First-principles data

PBE predicts that AsNb2P (space group Imm2, no. 44) has a volume of the conventional unit cell of 404.9 Å³ and a number of atoms in the cell of 24.
r2SCAN predicts that HfRu2Zr (space group Fm-3m, no. 225) has a volume of the conventional unit cell of 273.3 Å³ and a number of formula units Z of 4.
PET-OMat-S (machine-learned potential) predicts that MgPtSc (space group P-62m, no. 189) has a volume of the conventional unit cell of 172.5 Å³ and a number of atoms in the cell of 9.
PBEsol predicts that CsGeSb (space group P63mc, no. 186) has a volume of the conventional unit cell (Z = 2) of 211.8 Å³.
vdW-DF-cx gives MgZnSe2 (space group Pmn21) a volume of the conventional unit cell of 201.2 Å³, a number of formula units Z of 2 and a volume per atom of 25.15 Å³.
vdW-DF3-opt1 predicts that As4Hf3Mg (space group Pm-3m, no. 221) has a volume of the conventional unit cell (Z = 1) of 157.1 Å³ and a volume per atom of 19.64 Å³.
LDA predicts that Si4Ta3Zr (space group Pmm2, no. 25) has a volume of the conventional unit cell of 127.2 Å³ and a number of atoms in the cell of 8.
r2SCAN gives CoPV6 (space group Pm-3, no. 200) a volume of the conventional unit cell of 98.88 Å³, a number of atoms in the cell of 8 and a volume per atom of 12.36 Å³.
r2SCAN predicts that GeO4Si (space group P21, no. 4) has a volume of the conventional unit cell (12 atoms) of 184.7 Å³.
LDA predicts that Al6S3Se2Te (space group P3m1, no. 156) has a volume of the conventional unit cell (12 atoms) of 278.7 Å³ and a volume per atom of 23.22 Å³.
r2SCAN gives yttrium orthoarsenate (space group Cmcm, no. 63) a volume of the conventional unit cell (Z = 4) of 347.3 Å³.
SOGGA predicts that In6Pd (space group P4/mmm, no. 123) has a volume of the conventional unit cell of 165.0 Å³, a number of formula units Z of 1 and a volume per atom of 23.57 Å³.